r2SCAN+D4 run on WMoSe4 in Pmma finished: V/N = 20.9 Å³/atom